DFT results

According to r2SCAN, ZrV6N7 (R-3) has a unit-cell volume (hexagonal axes) of 388.0 Å³, a number of formula units Z of 3 and a volume per atom of 9.237 Å³.
According to r2SCAN+rVV10, CsGdHgTe3 (Cmcm) has a unit cell volume (Z = 4) of 887.5 Å³.
At the r2SCAN+rVV10 level, Na3Sc3TeSe8 (R-3m) shows a cell volume V (hexagonal axes) of 1094 Å³, a number of atoms in the cell of 45 and a volume per atom of 24.31 Å³.
At the PBE level, Pb2STe (R-3m, no. 166) shows a unit cell volume (hexagonal axes) of 371.2 Å³ and a number of formula units Z of 3.
At the PBEsol level, ZrSiO4 (R-3m, no. 166) shows a unit cell volume (hexagonal axes) of 168.6 Å³ and a number of atoms in the cell of 18.
According to PBEsol, β-InGaO3 has a cell volume V (20 atoms) of 246.2 Å³.
According to revPBE, TiSiO4 (C2) has a cell volume V of 432.4 Å³ and a number of formula units Z of 4.
At the r2SCAN level, LuZrNi2P2 (P63/mmc) shows a conventional cell volume (Z = 2) of 183.4 Å³.
At the GFN1-xTB (tight binding) level, ordered In0.4Al0.6P (R3m, no. 160) shows a unit-cell volume (hexagonal axes, 30 atoms) of 701.3 Å³ and a volume per atom of 23.38 Å³.
According to r2SCAN, LuBiO4 (P2/c) has a cell volume V of 151.6 Å³ and a number of atoms in the cell of 12.
According to r2SCAN, TiTa2NbC4 (P-1, no. 2) has a unit cell volume of 87.63 Å³ and a number of formula units Z of 1.
According to LDA, wurtzite AlN (P63mc) has a unit cell volume of 41.08 Å³ and a number of formula units Z of 2.
According to r2SCAN+SOC, La2Sc (Cmcm) has a cell volume V of 398.4 Å³ and a number of formula units Z of 4.
According to PBEsol, CsRb3Ca2H8 (Amm2, no. 38) has a volume of the conventional unit cell of 588.2 Å³ and a number of formula units Z of 2.
According to EAM (force field), FeNi2 (P-3m1, no. 164) has a unit cell volume (Z = 1) of 33.32 Å³ and a volume per atom of 11.11 Å³.
At the r2SCAN level, Ni3InTe2 (I4/mmm, no. 139) shows a unit cell volume of 234.1 Å³, a number of formula units Z of 2 and a volume per atom of 19.51 Å³.